Computed values

Ca3Au5 [P-62m, No. 189] by PBEsol => total spin moment 0.00 μB per formula unit
α-Na2MoO4 by r2SCAN => total spin moment 0.00 μB per formula unit
Ba2Au2BiSb [P-6m2, No. 187] by r2SCAN => total spin moment 0.00 μB per formula unit
K2TlCl3 [Cmcm, No. 63] by r2SCAN+rVV10 => total spin moment 0.00 μB per formula unit